First-principles data

Crystal, Space group, Functional, Result
Ba2YBiO6, R-3, r2SCAN, mean on-site interatomic force constant (IFC) for Ba 86 N/m; mean on-site interatomic force constant (IFC) for Y 251 N/m; mean on-site interatomic force constant (IFC) for Bi 490 N/m; mean on-site interatomic force constant (IFC) for O 145 N/m
CaFe2O4-type Sc2SrO4, -, r2SCAN, mean on-site interatomic force constant (IFC) for Sr 152 N/m; mean on-site interatomic force constant (IFC) for Sc 244 N/m; mean on-site interatomic force constant (IFC) for O 165 N/m
V5Te4 (vanadium telluride), "C2/m, No. 12", r2SCAN, mean on-site interatomic force constant (IFC) for V 127 N/m; mean on-site interatomic force constant (IFC) for Te 118 N/m
RaN2 (radium nitride), "C2/c, No. 15", r2SCAN, mean on-site interatomic force constant (IFC) for Ra 91 N/m; mean on-site interatomic force constant (IFC) for N 337 N/m
Y3Pd intermetallic, "Pnma, No. 62", r2SCAN, mean on-site interatomic force constant (IFC) for Y 73 N/m; mean on-site interatomic force constant (IFC) for Pd 64 N/m
FeB-type HfB, -, r2SCAN, mean on-site interatomic force constant (IFC) for Hf 243 N/m; mean on-site interatomic force constant (IFC) for B 176 N/m
Co4Ga3Al, P4/mmm, r2SCAN, mean on-site interatomic force constant (IFC) for Co 159 N/m; mean on-site interatomic force constant (IFC) for Ga 169 N/m; mean on-site interatomic force constant (IFC) for Al 172 N/m
SrZnAsF, P4/nmm, r2SCAN, mean on-site interatomic force constant (IFC) for Sr 95 N/m; mean on-site interatomic force constant (IFC) for Zn 74 N/m; mean on-site interatomic force constant (IFC) for As 113 N/m; mean on-site interatomic force constant (IFC) for F 74 N/m
ordered MgTe0.75S0.25, "Pmm2, No. 25", r2SCAN+rVV10, mean on-site interatomic force constant (IFC) for Mg 87 N/m; mean on-site interatomic force constant (IFC) for Te 99 N/m; mean on-site interatomic force constant (IFC) for S 104 N/m
AgCdInS3 (silver cadmium indium sulfide), "Cm, No. 8", r2SCAN+rVV10, mean on-site interatomic force constant (IFC) for Ag 48 N/m; mean on-site interatomic force constant (IFC) for Cd 97 N/m; mean on-site interatomic force constant (IFC) for In 158 N/m; mean on-site interatomic force constant (IFC) for S 131 N/m
MgVO2, R-3m, r2SCAN+U, mean on-site interatomic force constant (IFC) for Mg 183 N/m; mean on-site interatomic force constant (IFC) for V 242 N/m; mean on-site interatomic force constant (IFC) for O 195 N/m
Sc(HCO2)3, "R-3c, No. 167", r2SCAN+rVV10, mean on-site interatomic force constant (IFC) for Sc 270 N/m; mean on-site interatomic force constant (IFC) for H 223 N/m; mean on-site interatomic force constant (IFC) for C 926 N/m; mean on-site interatomic force constant (IFC) for O 423 N/m
Ag2PdCr2S6 (silver palladium chromium sulfide), "C2/m, No. 12", r2SCAN, mean on-site interatomic force constant (IFC) for Ag 77 N/m; mean on-site interatomic force constant (IFC) for Pd 296 N/m; mean on-site interatomic force constant (IFC) for Cr 190 N/m; mean on-site interatomic force constant (IFC) for S 156 N/m
α-MoCs2O4, -, r2SCAN, mean on-site interatomic force constant (IFC) for Cs 31 N/m; mean on-site interatomic force constant (IFC) for Mo 981 N/m; mean on-site interatomic force constant (IFC) for O 235 N/m
ZnV2O6 (zinc vanadium oxide), "Pbcn, No. 60", r2SCAN, mean on-site interatomic force constant (IFC) for Zn 126 N/m; mean on-site interatomic force constant (IFC) for V 526 N/m; mean on-site interatomic force constant (IFC) for O 238 N/m
EuOF, "R-3m, No. 166", r2SCAN, mean on-site interatomic force constant (IFC) for Eu 217 N/m; mean on-site interatomic force constant (IFC) for O 149 N/m; mean on-site interatomic force constant (IFC) for F 88 N/m
AgBaSeF, "P4/nmm, No. 129", r2SCAN, mean on-site interatomic force constant (IFC) for Ag 33 N/m; mean on-site interatomic force constant (IFC) for Ba 90 N/m; mean on-site interatomic force constant (IFC) for Se 75 N/m; mean on-site interatomic force constant (IFC) for F 58 N/m
beta-B2O3, -, r2SCAN, mean on-site interatomic force constant (IFC) for B 523 N/m; mean on-site interatomic force constant (IFC) for O 477 N/m
In5CuSe4S4, "P-42m, No. 111", r2SCAN+rVV10, mean on-site interatomic force constant (IFC) for Cu 56 N/m; mean on-site interatomic force constant (IFC) for In 147 N/m; mean on-site interatomic force constant (IFC) for Se 117 N/m; mean on-site interatomic force constant (IFC) for S 132 N/m
WNiSrBaO6, "F-43m, No. 216", r2SCAN+U, mean on-site interatomic force constant (IFC) for Ba 138 N/m; mean on-site interatomic force constant (IFC) for Sr 68 N/m; mean on-site interatomic force constant (IFC) for Ni 177 N/m; mean on-site interatomic force constant (IFC) for W 637 N/m; mean on-site interatomic force constant (IFC) for O 202 N/m
RbCaBr3 (rubidium calcium bromide), "Pnma, No. 62", r2SCAN+rVV10, mean on-site interatomic force constant (IFC) for Rb 25 N/m; mean on-site interatomic force constant (IFC) for Ca 85 N/m; mean on-site interatomic force constant (IFC) for Br 44 N/m
EuAl2S4 (europium aluminum sulfide), "Cccm, No. 66", r2SCAN, mean on-site interatomic force constant (IFC) for Eu 60 N/m; mean on-site interatomic force constant (IFC) for Al 212 N/m; mean on-site interatomic force constant (IFC) for S 146 N/m
BiCuO3 (bismuth copper oxide), "P21/c, No. 14", r2SCAN, mean on-site interatomic force constant (IFC) for Bi 189 N/m; mean on-site interatomic force constant (IFC) for Cu 416 N/m; mean on-site interatomic force constant (IFC) for O 186 N/m
ZrFe4Al8, I4/mmm, r2SCAN, mean on-site interatomic force constant (IFC) for Zr 128 N/m; mean on-site interatomic force constant (IFC) for Fe 187 N/m; mean on-site interatomic force constant (IFC) for Al 142 N/m